Crystal, Symmetry, Theory, Result
elpasolite F6FeK2Na, -, r²SCAN+U, volume of the conventional unit cell 570.0 Å³; number of formula units Z 4
CoGa, R-3, r2SCAN meta-GGA, "cell volume V (hexagonal axes, 78 atoms) 947.7 Å³"
Ti2TaP, Cmcm, r²SCAN+D3(BJ), conventional cell volume (16 atoms) 242.6 Å³
TaHf2Cr4Mo, Pmmm, r2SCAN meta-GGA, unit cell volume (8 atoms) 120.9 Å³
AlFeKNaO4, P4_1, r²SCAN+U, conventional cell volume (Z = 4) 460.2 Å³; volume per atom 14.38 Å³
Si3Sn, P-4m2, PET-OMAD-S (machine-learned potential), cell volume V (4 atoms) 92.78 Å³; volume per atom 23.20 Å³
AcNa3O3, Pm-3m, r2SCAN meta-GGA, conventional cell volume 124.5 Å³; number of atoms in the cell 7
Cu4S2SeTe, R3m, DFT (PBEsol), conventional cell volume (hexagonal axes) 470.4 Å³; number of formula units Z 3
HgRbS2Tl, P2/c, HSE06 hybrid DFT, unit cell volume 392.6 Å³; number of atoms in the cell 10
BBrO3Pb2, P321, r2SCAN meta-GGA, volume of the conventional unit cell (Z = 1) 146.4 Å³
Al2NaSi2, P-3m1, r²SCAN+rVV10, unit cell volume 105.9 Å³; number of formula units Z 1
NiAs-type aluminum arsenide, -, DFT (PBE), cell volume V (Z = 2) 74.51 Å³
Li5Mn2N8Sr4, C2, r2SCAN meta-GGA, cell volume (Z = 2) 479.9 Å³
AuBaCd, P6_3/mmc, r2SCAN meta-GGA, volume of the conventional unit cell 183.1 Å³; number of atoms in the cell 6; volume per atom 30.52 Å³
YSc4Pd5, P4/mmm, DFT (PBEsol), unit cell volume 180.7 Å³; number of atoms in the cell 10
FeNi8Au2, C2/m, EAM (force field), volume of the unit cell (Z = 2) 264.4 Å³
H16O4P2Sn6, P-1, r²SCAN+D3(BJ), conventional cell volume (28 atoms) 427.0 Å³; volume per atom 15.25 Å³
As4Fe4Zr3, Pm, r2SCAN meta-GGA, unit cell volume 186.0 Å³; number of atoms in the cell 11; volume per atom 16.91 Å³
6R-calcium digermanide, R-3m, DFT (PBE), "conventional cell volume (hexagonal axes, Z = 6) 439.9 Å³"
Ga5N7ZnZr, P2_1, r2SCAN meta-GGA, unit-cell volume 335.7 Å³; number of formula units Z 2
AlGaInSb3, P3m1, MACE-MPA-0 (machine-learned potential), cell volume (Z = 1) 190.9 Å³
As3Ga2In3PSb, Cm, DFT (PBEsol), unit cell volume (40 atoms) 1064 Å³; volume per atom 26.61 Å³
cesium hexafluoromanganate(IV), Fm-3m, r²SCAN+rVV10, unit cell volume (Z = 4) 684.7 Å³
CuHfKS3, Cmcm, r²SCAN+rVV10, cell volume (24 atoms) 499.9 Å³; volume per atom 20.83 Å³
Pb5Ge3O11, P3, HSE06+D3, unit cell volume (Z = 3) 950.2 Å³
potassium metavanadate, R-3, r2SCAN meta-GGA, unit cell volume (hexagonal axes) 1649 Å³; number of formula units Z 18; volume per atom 18.32 Å³
trigonal C5V6, -, r2SCAN meta-GGA, volume of the conventional unit cell 320.1 Å³; number of formula units Z 3
Ga2GeMn5, P4/mmm, r2SCAN meta-GGA, unit cell volume 115.5 Å³; number of atoms in the cell 8
CsLaSeTe, R3m, HSE06 hybrid DFT, "cell volume V (hexagonal axes, 12 atoms) 477.6 Å³"
BaSi, Cmcm, DFT (PBE), cell volume (Z = 4) 252.3 Å³; volume per atom 31.54 Å³
Co4CuNi, P3m1, DFT (PBEsol), volume of the unit cell 63.29 Å³; number of atoms in the cell 6
L21 Co2MnSn, -, r2SCAN meta-GGA, unit cell volume (Z = 4) 210.8 Å³